Calculated properties

Within DFT-r2SCAN, orthorhombic K3Lu(BO3)2 (Pnnm) is found to have a unit-cell volume of 342.7 Å³ and a number of formula units Z of 2.
MgSiO3 (Pnma) was studied in DFT-r2SCAN, where its unit-cell volume (Z = 4) equals 199.4 Å³ and its volume per atom equals 9.970 Å³.
trippkeite (CuAs2O4) was studied in LAK, where its unit-cell volume (Z = 4) equals 430.4 Å³ and its volume per atom equals 15.37 Å³.
Within vdW-DF3-opt2, monoclinic AlVTe2O8 (P2_1/c) is found to have a unit-cell volume (Z = 4) of 611.5 Å³.
Within DFT-r2SCAN, orthorhombic intermetallic Mo2IrNi (Pmmm) is found to have a unit-cell volume (Z = 1) of 55.84 Å³.
Within r2SCAN+rVV10, orthorhombic thallium telluride TlTe2 (Cmcm) is found to have a unit-cell volume of 435.5 Å³ and a number of formula units Z of 4.
hexagonal Ge (P6_3/mmc) was studied in DFT-PBE, where its unit-cell volume equals 78.26 Å³ and its number of atoms in the cell equals 4.
Within rSCAN, PbCl2 (Fm-3m) is found to have a unit-cell volume (Z = 4) of 337.0 Å³ and a volume per atom of 28.08 Å³.
Within DFT-PBE, orthorhombic sodium iron arsenide Na3FeAs2 (Ibam) is found to have a unit-cell volume (24 atoms) of 558.0 Å³.
Al2In2P2AsSb (Pmm2) was studied in PET-OMat-S (machine-learned potential), where its unit-cell volume (8 atoms) equals 210.7 Å³.
tetragonal lithium tantalum telluride Li2TaTe2 (P-4m2) was studied in DFT-PBE, where its unit-cell volume (5 atoms) equals 125.5 Å³.
Within DFT-r2SCAN, ThScSi3Cl (Cmcm) is found to have a unit-cell volume of 483.8 Å³, a number of atoms in the cell of 24 and a volume per atom of 20.16 Å³.
Within DFT-r2SCAN, Hf2TiO6 (C2/c) is found to have a unit-cell volume of 408.6 Å³, a number of atoms in the cell of 36 and a volume per atom of 11.35 Å³.
orthorhombic CoAl2SeO8 (Cmmm) was studied in DFT-PBEsol, where its unit-cell volume equals 215.3 Å³, its number of atoms in the cell equals 24 and its volume per atom equals 8.971 Å³.
Within r2SCAN+rVV10, tetragonal rubidium lanthanum telluride RbLaTe4 (P4/nbm) is found to have a unit-cell volume of 446.6 Å³ and a number of atoms in the cell of 12.
Within DFT-r2SCAN, HfPtBe (Pnma) is found to have a unit-cell volume (12 atoms) of 177.0 Å³.